* orthorhombic potassium trisulfide (Cmc2₁): r2SCAN+rVV10 net moment 0.00 μB/formula unit
* rhombohedral W₂CoIr₃ (R-3m): LDA (VWN) (remark: not the ground state) total spin moment per formula unit 0.81 μB
* orthorhombic BaNbO₂N (Pmc2₁): DFT-PBE total spin moment per formula unit 0.00 μB
* orthorhombic cuprous chromite (Cmcm): DFT-HSE06 total magnetic moment per formula unit 0.00 μB
* orthorhombic CoCuAgAl₂ (Cmcm): WC (remark: another spin order may be lower) total magnetic moment per formula unit 1.61 μB
* orthorhombic CsAcHgTe₃ (Cmcm): r2SCAN+rVV10 total magnetic moment per formula unit 0.00 μB
* trigonal TaVAuC (P-3m1): DFT-r2SCAN total magnetic moment 0.00 μB per formula unit
* SrBiO3 (P21/c): DFT-r2SCAN magnetic moment per formula unit 0.00 μB
* orthorhombic LaCeN₃ (Cmcm): DFT-r2SCAN magnetic moment 0.00 μB/formula unit
* Y8Rh5O8(OH)4Se4S4 (P2/m): r2SCAN+D4 (remark: the magnetic order is undecided) magnetic moment per formula unit 0.7 μB
* cubic tetracobalt nitride (Pm-3m): DFT (LDA) total spin moment per formula unit 6.03 μB
* tetragonal Sr₂NiFeN₂ (P4₂/mnm): DFT-r2SCAN net moment 0.00 μB/formula unit